{"formula": "TiO(IO3)2", "sg": "Cmc21, #36", "xc": "r2SCAN+rVV10", "formation energy [eV/atom]": -1.22}
{"formula": "Ca3AsN", "sg": "Pm-3m", "xc": "HSE06+SOC", "undoped Seebeck coefficient (900 K) [μV/K]": -53}
{"formula": "B2 VTc", "xc": "r2SCAN", "absorption of a small sphere in water (400 to 700 nm) [μm²/μm³]": 7.3, "absorption of a small sphere in water (700 to 1350 nm) [μm²/μm³]": 3.8}
{"formula": "MgCu2In", "sg": "P63/mmc", "xc": "r2SCAN", "shear modulus [GPa]": 44.3, "Young's modulus [GPa]": 114, "Poisson ratio": 0.28, "density [g/cm³]": 6.71, "hydrostatic bulk modulus [GPa]": 87.4, "universal anisotropy index": 0.19}
{"formula": "RuAgF6", "sg": "P-31c, #163", "case": "at 20 GPa", "xc": "PBEsol", "magnetic moment [μB/atom]": 0.38}
{"formula": "V(110) on Ta2O5(100) (B-type pentoxide structure)", "xc": "r2SCAN+rVV10", "remark": "this method failed a lab check: a work of adhesion's change between two substrates", "work of separation [J/m²]": 2.89, "work of adhesion (at most twice the metal's surface energy) [J/m²]": 2.89, "contact angle [degrees]": 91}
{"formula": "Li2SeBr6", "sg": "P-31m, #162", "xc": "r2SCAN+rVV10 shifted to the HSE06 gap", "refractive index at 589 nm (across c)": 2.80, "refractive index at 589 nm (along c)": 2.68}
{"formula": "cubic Si(110)/cubic ScNiBi(110) interface", "xc": "r2SCAN+rVV10", "work of separation [J/m²]": 2.19, "shortest distance across [Å]": 2.25, "interface dipole [eV]": 0.98}
{"formula": "Co5Pt4", "sg": "C2/m, #12", "xc": "r2SCAN", "largest atomic moment [μB]": 2.15, "magnetisation [T]": 1.10, "size of the spin polarisation at Fermi level [%]": 61, "lead of parallel spins over the best other order [meV per magnetic atom]": 29.4}
{"formula": "SrPbCu2As2", "sg": "P-3m1, #164", "xc": "HSE06", "lowest optical phonon at the zone centre (negative if imaginary) [cm⁻¹]": 48.00}
{"formula": "In4AlSb3P2", "sg": "Cm", "case": "+0.5% biaxial strain in the (001) plane", "xc": "PET-OMAD-S (machine-learned potential)", "lowest optical phonon at the zone centre (negative if imaginary) [cm⁻¹]": 38.11}
{"formula": "PaPuMoO6", "sg": "P-31c, #163", "xc": "r2SCAN+U", "other spins edge below the valence band top [eV]": 1.46, "other spins edge above the conduction band bottom [eV]": 1.05}
{"formula": "ZnMnRuO6", "sg": "P42nm", "xc": "HSE06", "calculated band gap [eV]": 1.18}
{"formula": "wolframite InTaO4", "case": "point defect Ti(Ta), in the growth that favours it most", "xc": "r2SCAN with HSE06 band edges", "formation energy with Fermi level at valence band top (charge 0) [eV]": 1.83, "formation energy with Fermi level at valence band top (charge -1) [eV]": 2.94, "formation energy with Fermi level at valence band top (charge -2) [eV]": 8.25}
{"formula": "Zr2RuPdSb2", "sg": "I-42d, #122", "xc": "r2SCAN", "formation energy [eV/atom]": -0.92}
{"formula": "AgScV2O7", "sg": "C2, #5", "xc": "r2SCAN", "bulk modulus [GPa]": 95}
{"formula": "B20 CoSi", "sg": "P213, #198", "case": "(100) surface, no spin", "xc": "r2SCAN+rVV10", "work function [eV]": 4.62, "lab value": "CoSi (P213): work function = 4.87 eV (polycrystal)"}
{"formula": "InSbGeSe4", "sg": "R3m", "xc": "EV93", "remark": "doubtful", "electron effective mass [m_e]": 0.28}
{"formula": "jamesonite Pb4FeSb6S14", "xc": "r2SCAN", "magnetic moment [μB/atom]": 0.00}
{"formula": "diopside (CaMgSi2O6)", "sg": "C2/c", "case": "Si vacancy, in the growth that favours it most", "xc": "r2SCAN with HSE06 band edges", "formation energy with Fermi level at valence band top (charge -4) [eV]": 20.15}
{"formula": "PtSeO3", "sg": "P21/m, #11", "xc": "r2SCAN+rVV10 shifted to the HSE06 gap", "onset of direct absorption at 1 per μm [eV]": 3.55, "calculated onset above band gap [eV]": 0.25, "onset of direct absorption at 10 per μm [eV]": 4.15, "direct absorption at 589 nm [per μm]": 0.00, "efficiency of an ideal solar cell 0.5 μm thick by direct absorption [%]": 1.0}
{"formula": "CaCdW2O8", "sg": "I-4, #82", "xc": "PBE0", "band gap by PBE0 [eV]": 5.47}
{"formula": "MnPo", "sg": "P63/mmc, #194", "xc": "r2SCAN", "largest atomic moment [μB]": 4.42, "magnetisation [T]": 0.00, "lead of parallel spins over the best other order [meV per magnetic atom]": -122}
{"formula": "Pd5Zn2In", "sg": "Pbam, #55", "xc": "r2SCAN", "mean Bader charge (Pd) [e]": -0.35, "mean Bader charge (Zn) [e]": 0.52, "mean Bader charge (In) [e]": 0.72}
{"formula": "Na2TlCrBr6", "sg": "R3, #146", "xc": "HSE06", "calculated band gap [eV]": 2.42}
{"formula": "PrP5", "sg": "P21/m, #11", "xc": "r2SCAN", "electron density of states mass [m_e]": 0.58, "effective density of conduction states at 300 K [per cm³]": 1.1e+19, "distance to the next conduction band [eV]": 0.71, "hole mass [m_e]": 0.69, "hole density of states mass [m_e]": 0.81, "effective density of valence states at 300 K [per cm³]": 1.8e+19}
{"formula": "SrScAs", "sg": "I4/mmm", "xc": "r2SCAN+rVV10", "absorption of a small sphere in water (400 to 700 nm) [μm²/μm³]": 9.5, "absorption of a small sphere in water (700 to 1350 nm) [μm²/μm³]": 9.5}
{"formula": "Sr4Th3PuN8", "sg": "R-3m", "xc": "r2SCAN", "other spins edge below the valence band top [eV]": 0.50, "other spins edge above the conduction band bottom [eV]": 0.06}
{"formula": "BiGaTe", "sg": "Pnma, #62", "case": "(201) surface", "xc": "r2SCAN+rVV10", "remark": "may be polar", "surface energy [J/m2]": 0.54}
{"formula": "Ca6Pd2Au", "sg": "Immm, #71", "xc": "r2SCAN", "states at Fermi level with spin-orbit coupling [per eV per atom]": 0.59}
{"formula": "CaBe4CN2", "sg": "P-3m1, #164", "xc": "diffusion Monte Carlo on cohesion (with LDA's fixed nodes)", "cohesive energy by diffusion Monte Carlo [eV per atom]": 4.72}
{"formula": "ZrMnIr", "sg": "Imma, #74", "xc": "r2SCAN", "largest atomic moment [μB]": 3.17, "magnetisation [T]": 0.00, "size of the spin polarisation at Fermi level [%]": 0.00, "lead of parallel spins over the best other order [meV per magnetic atom]": -76}